Calculated properties

When C9H13ClO4 in P21, #4 is calculated with r²SCAN+rVV10, the electrons per atom (filled shells, C 2p) is 2.7, the band centre from the valence band top (filled shells, C 2p) is -4.60 eV, the electrons per atom (filled shells, H 1s) is 0.6, the band centre from the valence band top (filled shells, H 1s) is -4.90 eV, the electrons per atom (filled shells, O 2p) is 4.7 and the band centre from the valence band top (filled shells, O 2p) is -3.41 eV. When GaIrNiTa in I-4m2, #119 is calculated with r2SCAN meta-GGA, the electrons per atom (filled shells, Ga 4s) is 1.1, the band centre from the Fermi level (filled shells, Ga 4s) is -8.09 eV, the electrons per atom (filled shells, Ga 4p) is 2.6 and the band centre from the Fermi level (filled shells, Ga 4p) is -4.27 eV.